DFT results

Calculations on MoSi2C3 in P3m1 with DFT (PBE) yield an electronic density of states near the Fermi level (within about 0.2 eV) of 0.238 states/eV per atom. With DFT (PBE), we obtain for Al2N in I41/amd, No. 141 an electronic density of states near the Fermi level (within about 0.2 eV) of 0.385 states/eV per atom. With DFT (PBEsol), we obtain for B2 TiOs in Pm-3m, No. 221 (lattice parameters set to TiMo values) an electronic density of states near the Fermi level (within about 0.2 eV) of 0.219 states/eV per atom, a Drude plasma energy ħω_p averaged over directions of 4.163 eV and a ρ_0λ averaged over transport directions of 21.26 10⁻¹⁶ Ω m². Calculations on Cu3Au-type HfRh3 with DFT (PBE) yield an electronic density of states near the Fermi level (within about 0.2 eV) of 0.923 states/eV per atom and an average Fermi velocity of 4.144 10⁵ m/s.